DFT results

Sc3C (R-3m) by OFR2 -> mean atomic volume 19 Å3/atom
SrZn2GaSi (I4mm) by DFT (r2SCAN) -> lowest zone-centre optic mode frequency (negative when imaginary) 83.10 1/cm
Cs2HgS2 (Cmmm) by r2SCAN+rVV10 -> ΔE_f -1.0 eV per atom
chalcopyrite CuInSe2 (I-42d), single point on the r2SCAN geometry by LAK -> computed electronic band gap 0.3 eV [measured: band gap = 1.04 eV (chalcopyrite, 300 K)]